DFT results

| formula | symmetry | theory | remark | enthalpy of mixing ΔH_mix from the I-4m2 end members ScCoFeGe2 and ScCoMnGe2 [meV per atom] | ν_VRH | speed of sound (longitudinal, polycrystalline) [km/s] | polycrystalline shear wave velocity [km/s] | θD^el [K] |
|---|---|---|---|---|---|---|---|---|
| Sc2Co2MnFeGe4 | C222 | DFT-PBEsol | not the ground state | 6.762 | 0.318 | 5.694 | 2.939 | 400.6 |